DFT results

According to vdW-DF3-opt2, Cs2SnAs2Se6 (P-3) has a unit-cell volume of 354.4 Å³ and a number of atoms in the cell of 11.

At the DFT-r2SCAN level, RhPdSn (Pnma) shows a unit-cell volume (Z = 4) of 194.6 Å³.

At the DFT-HSE06 level, SnIn<sub>5</sub>Sb<sub>3</sub>Te (P1, No. 1) shows a unit-cell volume (Z = 1) of 356.0 Å³ and a volume per atom of 35.60 Å³.

According to DFT-r2SCAN, Sc<sub>8</sub>As<sub>3</sub>Se<sub>4</sub>S (R-3m, No. 166) has a unit-cell volume (hexagonal axes) of 967.2 Å³, a number of atoms in the cell of 48 and a volume per atom of 20.15 Å³.

According to r2SCAN+rVV10, La3SbTe2 (Immm) has a unit-cell volume of 409.4 Å³, a number of atoms in the cell of 12 and a volume per atom of 34.12 Å³.

According to PBE+D3(BJ), BiAgO<sub>2</sub> (P4mm, No. 99) has a unit-cell volume (4 atoms) of 60.63 Å³.

At the DFT-r2SCAN level, Y5Zn4In (P4/mmm) shows a unit-cell volume of 233.9 Å³ and a number of formula units Z of 1.

According to DFT-PBE, Rh<sub>3</sub>AgPt (R3m, No. 160) has a unit-cell volume (hexagonal axes) of 225.8 Å³ and a number of formula units Z of 3.

According to DFT-PBEsol, Pt<sub>7</sub>Si<sub>4</sub> (Imm2, No. 44) has a unit-cell volume of 318.3 Å³ and a number of formula units Z of 2.

At the DFT-r2SCAN level, SnGeO<sub>4</sub> (Cmmm, No. 65) shows a unit-cell volume (12 atoms) of 128.6 Å³.

According to PET-OMAD-S (machine-learned potential), AlB2-type CaSi<sub>2</sub> has a unit-cell volume of 59.35 Å³ and a number of formula units Z of 1.

At the DFT-r2SCAN level, MnGa2 (P4/mmm) shows a unit-cell volume of 48.09 Å³, a number of atoms in the cell of 3 and a volume per atom of 16.03 Å³.

According to DFT-r2SCAN, Au<sub>2</sub>Pd<sub>3</sub>NiTa<sub>2</sub> (C222, No. 21) has a unit-cell volume (16 atoms) of 245.4 Å³.

At the DFT-r2SCAN level, Sc5HfAu6 (Immm) shows a unit-cell volume of 467.0 Å³ and a number of atoms in the cell of 24.

According to r2SCAN+rVV10, VAlNaO<sub>4</sub>F (C2/c, No. 15) has a unit-cell volume of 362.2 Å³, a number of formula units Z of 4 and a volume per atom of 11.32 Å³.

At the DFT-PBEsol level, MoFePb<sub>2</sub>O<sub>6</sub> (P4/mmm, No. 123) shows a unit-cell volume of 122.8 Å³ and a number of atoms in the cell of 10.

According to HSE06+D3, PtO<sub>2</sub> (R-3m, No. 166) has a unit-cell volume (hexagonal axes, 9 atoms) of 107.8 Å³.

At the MACE-MPA-0 (machine-learned potential) level, SnIn<sub>4</sub>Mg<sub>4</sub> (I4/mmm, No. 139) shows a unit-cell volume of 439.1 Å³ and a number of atoms in the cell of 18.

At the DFT-HSE06 level, K2SnMg2Te4 (C2/m) shows a unit-cell volume (18 atoms) of 631.9 Å³.

According to WC, CuNiAl12 (R-3) has a unit-cell volume (hexagonal axes) of 637.6 Å³ and a number of atoms in the cell of 42.

According to DFT (LDA), Ga<sub>4</sub>SbP<sub>3</sub> (P-43m, No. 215) has a unit-cell volume of 172.6 Å³, a number of formula units Z of 1 and a volume per atom of 21.58 Å³.

According to DFT-PBEsol, Bi<sub>2</sub>Sn<sub>8</sub>As<sub>3</sub>P (Pm, No. 6) has a unit-cell volume of 365.8 Å³ and a number of formula units Z of 1.

According to DFT-PBEsol, PtHfSr (P4/nmm, No. 129) has a unit-cell volume (Z = 2) of 158.4 Å³ and a volume per atom of 26.39 Å³.

According to r2SCAN+rVV10, AlGaTe<sub>2</sub> (R3m, No. 160) has a unit-cell volume (hexagonal axes) of 369.2 Å³, a number of formula units Z of 3 and a volume per atom of 30.77 Å³.